α-sodium hexafluoroaluminate / DD-r2SCANH / computed largest spacing between adjacent energy levels near the Fermi level: 13.92 eV / computed gap between the highest occupied and lowest unoccupied levels: 13.92 eV
WZ indium phosphide, absolute temperature 300 K / r2SCAN+rVV10 / lattice thermal conductivity: 58 W/(m K) / isotopically pure lattice thermal conductivity: 59 W/(m K) / κ$_{ph}$ with boundary scattering for 100 nm grains: 14 W/(m K) / lattice contribution to the thermal diffusivity: 40 mm²/s / C$_{V}$: 1.47 MJ/(m³ K) / specific-heat-weighted anharmonic phonon linewidth in percent of frequency: 0.26 [measured: InP (cubic, F-43m): thermal conductivity = 68 W/(m K) (300 K)]
CaCo$_{2}$Ga (space group R-3m) / DFT-r2SCAN (remark: metallic, and in good metals electrons carry most of the heat) / bulk-to-shear modulus ratio: 2.28 / longitudinal acoustic velocity: 4.97 km/s / transverse acoustic velocity: 2.61 km/s / average acoustic velocity: 2.92 km/s / Debye temperature θ$_{D}$: 327 K / minimum lattice thermal conductivity κ$_{min}$: 0.80 W/(m K)
chalcopyrite silver indium sulfide / PBE0 / computed bandgap: 2.2 eV [measured: band gap = 1.9 eV (chalcopyrite, 298 K, low-temperature form)]
foordite (tin niobate), Cl$_\text{O}$, Wyckoff site 8f, x = 0.07, y = 0.08, z = 0.59 / r2SCAN with HSE06 band edges (remark: further charges may be stable) / (1+/0) thermodynamic transition level above the valence band edge: 2.09 eV
Ge$_{6}$Se$_{5}$Te (space group C2/m), +1% axial strain in the [010] direction / DFT-PBEsol / V/N: 22 Å³ per atom
YMg4In2 (space group P42/mnm) / DFT-r2SCAN (remark: elastically unstable) / elastic constant C$_{11}$: 42.9 GPa / elastic constant C$_{12}$: 59.5 GPa / elastic constant C$_{13}$: 38.7 GPa / elastic constant C$_{33}$: 89.3 GPa / elastic constant C$_{44}$: 30.6 GPa / elastic constant C$_{66}$: 24.7 GPa
α-zinc phosphate / DFT-r2SCAN / elastic constant C$_{46}$: -8.9 GPa
Ra3In2O5Cl2 (space group I4/mmm), at 300 K / DFT-r2SCAN / median velocity of phonons carrying heat along the best-conducting direction: 1.8 km/s / median lifetime of heat-carrying phonons along the direction of highest thermal conductivity: 9.3 ps
La2MgAu4Ge3 (space group P-4m2) / DFT-r2SCAN (remark: metallic, and in good metals electrons carry most of the heat) / bulk-to-shear modulus ratio: 2.42 / longitudinal acoustic velocity: 3.77 km/s / transverse acoustic velocity: 1.94 km/s / average acoustic velocity: 2.18 km/s / Debye temperature θ$_{D}$: 234 K / minimum lattice thermal conductivity κ$_{min}$: 0.55 W/(m K)
V$_{2}$O$_{5}$ (vanadium pentoxide) (space group Fdd2) / GW (G0W0@r2SCAN) / computed bandgap: 4.6 eV [measured: V2O5 (Pmmn): band gap = 2.17 eV]
FeTa$_{4}$Te$_{4}$ (space group Pbam) / r2SCAN+rVV10 / Fe 3d orbital occupancy per atom: 6.8 / normalized first moment of the occupied Fe 3d projected density of states about E$_{F}$: -2.50 eV / Ta 5d orbital occupancy per atom: 4.0 / normalized first moment of the occupied Ta 5d projected density of states about E$_{F}$: -2.63 eV / Te 5s orbital occupancy per atom: 1.8 / normalized first moment of the occupied Te 5s projected density of states about E$_{F}$: -11.44 eV
Ca3SnSe4 (space group P4/mmm), -1.6% biaxial strain in the (001) plane / AM05 / energy difference ΔE with respect to the unstrained lattice: 5.993 meV per atom / mean in-plane stress σ$_{∥}$ (positive = tensile): -2.393 GPa
ScFe$_{2}$Ge$_{2}$ (space group Pbcm) / DFT-r2SCAN / energy separation to the next valence band of the same spin: 0.00 eV
CaZrB$_{4}$ (space group P6/mmm) / DFT-HSE06 / lowest zone-center optical phonon frequency (negative if imaginary): 196.8 1/cm
Cs3OCl (space group Pnma) / r2SCAN+rVV10 / heat capacity per unit mass at constant volume and 298 K: 0.270 J/g·K
Sc$_{3}$CuGaAl$_{2}$Ge$_{2}$ (space group Amm2) / PET-OMat-S (machine-learned potential) / E$_{form}$: -0.6 eV per atom
Rh$_{2}$PdSn (space group I4/mmm) / DFT-PBEsol / E$_{form}$: -0.3 eV per atom
LiAgMnCl$_{6}$ (space group P-31c) / r2SCAN+U / magnetization M: 0.3 μB/atom
NiGa$_{2}$S$_{4}$ (nickel gallium sulfide) (space group C2), absolute temperature 600 K / DFT-r2SCAN / single-grain lattice thermal conductivity κ$_{l}$ (a axis, 100 nm grain): 1.4 W/(m K) / b-axis lattice thermal conductivity of a single 100 nm grain: 1.5 W/(m K) / lattice contribution to the thermal conductivity along c within one grain of size 100 nm: 1.9 W/(m K)
LaNiO2(O2) (space group P-1) / r2SCAN+U / density of states effective mass for electrons: 4.3 m_0 / electron effective density of states (Nc) at 300 K: 2.3e+20 cm⁻³ / energy difference from the first conduction band to the next with the same spin: 0.22 eV / m$_{h}$*: 2.1 m_0 / hole DOS effective mass: 2.4 m_0 / valence-band effective DOS at 300 K: 9.4e+19 cm⁻³
Sc5SiTe4 (space group I4/m), (100) surface, 4.5 Å film / r2SCAN+D3(BJ)-ATM (remark: doubtful: it includes the strain energy of another functional's geometry) / surface energy σ: 1.0 J/m²
PdAg$_{2}$F (space group P-6m2) / DFT-r2SCAN / E$_{form}$: -0.6 eV per atom
AuSO$_{4}$ (gold(II) sulfate) (space group P-1) / r2SCAN+rVV10 / average phonon frequency of the Au atoms: 112 1/cm / average phonon frequency of the S atoms: 648 1/cm / average phonon frequency of the O atoms: 516 1/cm
B$_{6}$NP$_{5}$ (space group Pmm2), biaxially strained by -1.5% in the (001) plane / DFT-PBEsol / computed direct band gap: 0.794 eV
α-zinc metaphosphate, F$_\text{O}$, Wyckoff site 8f, x = 0.15, y = 0.26, z = 0.19 / r2SCAN with HSE06 band edges / (1+/1-) thermodynamic transition level above the valence band edge: 4.84 eV / (1+/1-) thermodynamic transition level below the conduction band edge: 2.24 eV
TiMoP$_{2}$ (space group P-3m1) / DFT-PBEsol / lowest zone-center optical phonon frequency (negative if imaginary): 227.3 1/cm / ρ$_{ph}$(300 K) in the ab plane: 28.66 μΩ-cm / phonon-limited electrical resistivity ρ$_{c}$ at 300 K: 32.12 μΩ-cm / λ$_{ep}$: 0.323 / electron mean free path λ (300 K): 6.352 nm
ordered GaTe$_{0.5}$Se$_{0.5}$ (space group R3m), biaxially strained by +3% in the (0001) plane / SevenNet-l3i5+D3(BJ) (machine-learned potential) / energy difference ΔE with respect to the unstrained lattice: 11.70 meV per atom / mean in-plane stress σ$_{∥}$ (positive = tensile): 2.237 GPa
HfSiO$_{4}$ (hafnium silicate) (space group I4$_{1}$/amd), biaxially strained by -2% in the (110) plane / HSE06+BSE / E$_{b}$ (lowest direct exciton): 1.011 eV / lowest optically allowed excitonic transition energy: 6.566 eV / refractive index n at 589 nm with electron-hole interaction: 2.005
Cu$_{2}$GaAlSe$_{4}$ (space group I-4) / DFT-r2SCAN / elastic constant C$_{16}$: -0.2 GPa
In2VO5 (space group Pna21) / r2SCAN+U / mean on-site force constant Φ$_{ii}$ of In: 230 N/m / mean on-site force constant Φ$_{ii}$ of V: 403 N/m / mean on-site force constant Φ$_{ii}$ of O: 198 N/m
PdCu$_{3}$Au$_{7}$ (space group P3m1) / DFT-r2SCAN / ħω_p: 6.51 eV / r.m.s. Fermi speed: 9.20 ×10⁵ m/s / ρ$_{0}$ × λ: 11.4 ×10⁻¹⁶ Ω m² / minimum plasma frequency: 5.30 eV / largest principal value of ω$_{p}$: 7.03 eV / resistivity × MFP along the best axis: 9.96 ×10⁻¹⁶ Ω m²